Task: estimate the DFT-PBE result for cubic PbSnSr₆O₂ in Fm3̄m.
Answer: bulk modulus 43 GPa